crystal	space group	case	theory	result
As2Se3	P-3m1	(0001) surface, ending in Se over As	r2SCAN+rVV10	surface relaxation Δz of the outer Se atoms (relative to the slab center, outward positive) 0.01 angstrom
CdS	P63mc	(21-30) surface, ending in CdS over CdS	r2SCAN+rVV10	surface relaxation Δz of the outer S atoms (relative to the slab center, outward positive) 0.17 angstrom
Ge2 La1 Pt2 (1 0 0) surface	P4/nmm	Ge2 La1 Pt2 termination above Ge2 La1 Pt2	r²SCAN	surface relaxation Δz of the outer La atoms (relative to the slab center, outward positive) -0.14 angstrom
La3MoN5	I4/mcm	(112) surface, ending in half a plane of La4N2 over 2 N	r²SCAN	surface relaxation Δz of the outer N atoms (relative to the slab center, outward positive) -0.05 angstrom